According to r²SCAN, a (010)-oriented surface of W₂Mo₂CH₂ [No. 55] has a specific surface energy of 2.25 J/m2.

At the r²SCAN level, a (110)-oriented surface of Sr₂CaBN₃ [No. 123] shows a specific surface energy of 0.55 J/m2.

According to r²SCAN, a (100)-oriented surface of Be₂SnSiP₄ [No. 82] has a specific surface energy of 1.13 J/m2.

At the r²SCAN level, the (110) surface of Ti5Si4 [P41212] shows a specific surface energy of 2.04 J/m2.

According to r²SCAN, a (101̄)-oriented surface of eta2-CuAl [No. 12] has a specific surface energy of 1.45 J/m2.

At the r²SCAN level, the (010) surface of Pd6ZnIn5 [C2/m] (6.8 Å film) shows a specific surface energy of 0.84 J/m2.

At the r²SCAN level, the (110) surface of VMnGa5 [Cmmm] shows a specific surface energy of 1.12 J/m2.

At the r²SCAN level, the (0001) surface of Sr2CaAg2Al7 [R-3m] (ending in half a plane of Al over Sr) shows a specific surface energy of 0.76 J/m2.

At the r²SCAN level, a (111)-oriented surface of Cu₃AlS₄ [No. 215] shows a specific surface energy of 0.64 J/m2.

At the r²SCAN level, a (001)-oriented surface of Hf₃C₂N [No. 71] (outermost layer half a layer of HfN, subsurface HfC) shows a specific surface energy of 2.55 J/m2.

At the r²SCAN level, a (100)-oriented surface of Na₆Be₈O₁₁ [No. 2] (outermost layer 2 Be, subsurface Be) shows a specific surface energy of 0.90 J/m2.

According to HSEsol, a (112̄0)-oriented surface of Hg₂Zn₂SeTe₃ [No. 156] (4.4 Å thick film) (remark: doubtful: it includes the strain energy of another functional's geometry) has a specific surface energy of 0.18 J/m2.

At the r2SCAN+rVV10 level, a (101̄)-oriented surface of Ba₂GeSe₄ [No. 11] (outermost layer Ba, subsurface Se) shows a specific surface energy of 0.35 J/m2.

At the r²SCAN level, a (100)-oriented surface of Sc₆Zr₂N [No. 15] (outermost layer Sc₃Zr, subsurface N) shows a specific surface energy of 1.37 J/m2.

At the r²SCAN level, a (110)-oriented surface of BaSr₂Ti₂O₇ [No. 139] shows a specific surface energy of 1.06 J/m2.

According to r²SCAN, the (101) surface of Mg2Ga5 [I4/mmm] (ending in Ga over 2 Ga) has a specific surface energy of 0.79 J/m2.